Computed values

[r2SCAN meta-GGA] Mg7IrPt2 (space group P3m1): bare plasma frequency ωpl = 4.98 eV, Fermi-surface rms average of vF = 7.64 ×10⁵ m/s, λ × ρ0 = 17.1 ×10⁻¹⁶ Ω m², minimum plasma frequency = 4.19 eV, max. plasma freq. = 5.33 eV, resistivity × MFP along the best axis = 14.9 ×10⁻¹⁶ Ω m²
[r2SCAN meta-GGA] rhombohedral Ti2PtNiSi2 (space group R3m, no. 160), +2.4% uniaxial deformation along [11-20], cell otherwise fixed: average nearest-neighbor distance = 2.432 Å, shortest Pt nearest-neighbour distance = 2.512 Å, maximum first-shell Pt–neighbour separation r_max = 2.558 Å
[HSE06 hybrid DFT] BaCl2 (space group P-62m): calculated bandgap energy = 5.8 eV
[rev-vdW-DF2] tetragonal Ir2Ni2GeSi (space group P4mm, no. 99): enthalpy of formation = -0.3 eV per atom
[r2SCAN meta-GGA] amorphous Mo74Al26 (remark: a learned potential made the glass): mass density = 8.222 g cm⁻³, mean coordination number = 12.58, avg. bond length = 2.835 Å, energy of formation = 0.116 eV per atom
[r2SCAN meta-GGA] tetragonal Sr2Cu2CoO2S2 (space group I4/mmm, no. 139) (remark: without LO-TO splitting): highest optical phonon frequency at Γ = 561 cm-1
[r2SCAN meta-GGA] monoclinic Ca4AuIn (space group C2/c, no. 15): total DOS at the Fermi energy calculated with SOC = 0.69 per eV per atom
[r2SCAN+rVV10 with HSE06 band edges] K2Te(111) (Fm-3m)/AlPO4(0001) (P3_121) junction: valence-band offset (K2Te minus AlPO4) = 2.97 eV, conduction-band offset (K2Te minus AlPO4) = -2.09 eV
[r2SCAN+rVV10] trigonal BaMg5Sb4 (space group P-3m1, no. 164): B/G = 2.15, speed of sound (longitudinal) = 4.08 km s⁻¹, S-wave velocity VS = 2.19 km s⁻¹, average sound velocity = 2.44 km s⁻¹, Debye temperature TD = 237 K, minimum phonon thermal conductivity = 0.50 W/m-K
[HSE06 hybrid DFT] hexagonal KCdCO3F (space group P-6c2, no. 188), Rb on the K site, 1/6 substitution (remark: doubtful: it includes the strain energy of another functional's geometry): substitutional energy = 0.1 eV
[r2SCAN meta-GGA] monoclinic Ag2Au3Sn2 (space group C2/m, no. 12): ε′(633 nm) = -14, absorptive part ε2 of the complex permittivity for 633 nm light = 21
[HSE06 hybrid DFT] monoclinic Ho2MgGeO6 (space group P2_1/c, no. 14) (remark: 4f levels left out): calculated smallest direct gap = 6.67 eV, calculated band gap in the presence of spin-orbit coupling = 6.65 eV
[r2SCAN+rVV10 with HSE06 band edges] F-43m BAs(110) on F-43m GaAs(100), fit 2: valence-band offset (BAs minus GaAs) = -0.0102 eV, conduction-band offset (BAs minus GaAs) = 0.438 eV
[r2SCAN meta-GGA] orthorhombic Pt2RhAl (space group Cmmm, no. 65): ε′(633 nm) = -5.9, absorptive part ε2 of the complex permittivity for 633 nm light = 22
[HSE06+SOC] tetragonal MgHgSi2P4 (space group I-4, no. 82), n-type conduction: peak thermoelectric power factor per relaxation time at 300 K for a thermopower magnitude of 100 μV/K or more = 3.7 ×10¹⁰ W/(m K² s), peak thermoelectric power factor per relaxation time at 600 K for a thermopower magnitude of 100 μV/K or more = 41 ×10¹⁰ W/(m K² s)
[r2SCAN+rVV10] monoclinic Nb2PtTe6 (space group C2/m, no. 12): shear elastic modulus = 17 GPa, tensile modulus = 43 GPa